compound & space group & system & theory & direction-averaged lattice thermal conductivity κ$_{lat}$ at 300 K from the phonon BTE with a machine learning potential and one element's atomic mass altered [W/(m·K)] & largest eigenvalue of the κ$_{l}$ tensor at 300 K (Peierls–Boltzmann equation, machine-learned force field, mass of one species rescaled) [W/(m·K)] & phonon thermal conductivity κ$_{ph}$ in the lowest-κ direction at 300 K, from the Boltzmann equation with an ML potential and a modified mass for one element [W/(m·K)] & ratio of κ$_{ph}$ along the most conductive direction to that along the least conductive at 300 K with one element assigned a different mass (Boltzmann transport, ML force field) & average isotopically pure lattice thermal conductivity at 300 K (BTE, machine-learning potential, atomic mass of one element changed) [W/(m·K)] & average fractional linewidth Γ/ω at T = 300 K from the ML-potential phonon BTE with a fictitious mass for one atomic species [%] \\
\hline
Li$_{2}$MoO$_{4}$ & R$\bar{3}$, rhombohedral & temperature: 300, mass of: Li, mass: 63.5 & Boltzmann equation in PET-MAD, on a structure that the potential relaxed and DFT didn't, with Li's mass set to 63.5 & 2.27 & 2.91 & 1.95 & 1.49 & 2.30 & 3.20 \\